DFT results

Within RPBE, a (010) slab of Ru-Zn-Sn compound RuZnSn [Cmcm, No. 63] is found to have an adsorption energy of H by RPBE of 0.07 eV.
A (001) slab of ScCo2B2 (scandium cobalt boride) [I4/mmm, No. 139] was studied in RPBE, where its adsorption energy of H by RPBE equals -0.54 eV, its adsorption energy of C by RPBE equals 2.17 eV and its adsorption energy of H less that of C by RPBE equals -2.71 eV.